Computed values

r²SCAN predicts that KZn2(BO3)Cl2 (R32) has a rms displacement along one axis at 298 K (K) of 0.194 Å, a rms displacement along one axis at 298 K (Zn) of 0.116 Å, a rms displacement along one axis at 298 K (B) of 0.110 Å, a rms displacement along one axis at 298 K (O) of 0.134 Å and a rms displacement along one axis at 298 K (Cl) of 0.182 Å.
SevenNet-l3i5 (machine-learned potential) predicts that orthorhombic Eu2AgMg (Amm2, orthorhombic) (remark: doubtful: it relaxed to a cell whose proportions differ from the given one's by over 8%; without LO-TO splitting) has a top optical phonon of 183 cm⁻¹.
HSE06 predicts that CHN5O3 (Cc) has a calculated band gap of 4.65 eV.
r²SCAN gives orthorhombic Ba4NiZn3 (Pmm2, orthorhombic) an interband ε2 (3 eV) of 5.0 and an interband ε2 (5 eV) of 3.0.
PBEsol predicts that CsIrSe2 (P-3m1) (on the lattice of CsIrS2) has a lowest optical phonon at the zone centre (negative if imaginary) of 71.14 cm⁻¹.
MS2 predicts that an isolated sheet of Sn2SeTe (biaxially strained in plane by +2.4%) has an ionization potential of 4.46 eV.
HSE06+D3(BJ) predicts that rhombohedral PSeBr (R3m, rhombohedral) has a lowest optical phonon at the zone centre (negative if imaginary) of 91.59 cm⁻¹.
r²SCAN predicts that rhombohedral AgTi4Se8 (R-3m, rhombohedral) has a field gradient Vzz (Ag) of -1.89 ×10²¹ V/m² and a field gradient's asymmetry (Ag) of 0.00.
r²SCAN gives Nb2CoIr5 (Amm2) a states at the Fermi level of 0.39 per eV per atom.
r²SCAN predicts that the tin-fluorine pair (Sn_In–F_i) in c-diindium trioxide (remark: F_i can rearrange into a lower defect) has a binding energy (positive if they attract) (Sn_In(+1) + F_i(-1) → Sn_In–F_i(0)) of 0.45 eV.
r²SCAN predicts that Ca2RhIrN2 (Pmmm) has a unscreened plasma energy of free electrons of 5.61 eV, a least unscreened plasma energy over polarisations of 2.95 eV, a lowest plasmon of 12.76 eV, a plasmonic quality −ε1/ε2 at 633 nm of 0.80 and a sunlight absorbed by an opaque piece of 38 %.
HSE06 + spin-orbit coupling predicts that antiperovskite Ca3BiN (Pm-3m, cubic) has a undoped carriers of each sign (300 K) of 2.6e+13 per cm³, a undoped carriers of each sign (600 K) of 3.7e+16 per cm³ and a undoped carriers of each sign (900 K) of 5.8e+17 per cm³.
HSE06 gives Li2GeBr4 (I4/mmm) an energy of formation of -1.03 eV per atom.
r²SCAN predicts that EuGe2-type barium silicide ([11-20] axis strained uniaxially by -1.6%) has a density of states within about 0.2 eV of the Fermi level of 0.284 states/eV per atom, a mean Fermi velocity of 5.730 10⁵ m/s, a Drude plasma energy (mean over directions) of 3.374 eV, a resistivity times mean free path, ρλ (mean over directions) of 28.83 10⁻¹⁶ Ω m², an energy relative to the unstrained cell of 1.850 meV/atom and a uniaxial stress, positive in tension of -1.565 GPa.
r²SCAN predicts that monoclinic Cr3NiRh6 (P21/m, monoclinic) has a mean Bader charge (Cr) of 0.90 e, a mean Bader charge (Ni) of 0.07 e and a mean Bader charge (Rh) of -0.46 e.
r²SCAN gives tetragonal Zr2TiO6 (P42/mnm, tetragonal) a hole Frohlich coupling of 3.20, a hole polaron binding of 281 meV, a hole polaron mass of 4.0 m_e and a mean longitudinal polar phonon of 84 meV.